Simulation summary

[r2SCAN meta-GGA] Sr2Ir2Ga in C2/c: Fermi-level density of states g(EF) in the presence of SOC = 0.55 per eV per atom
[r2SCAN meta-GGA] MnSn3 in P-1: Fermi-level density of states g(EF) in the presence of SOC = 0.48 per eV per atom
[r2SCAN meta-GGA] LiSr2PtN2 in Pmmm: Fermi-level density of states g(EF) in the presence of SOC = 0.15 per eV per atom
[r2SCAN meta-GGA] LaAu4InAl2 in R-3m: Fermi-level density of states g(EF) in the presence of SOC = 0.30 per eV per atom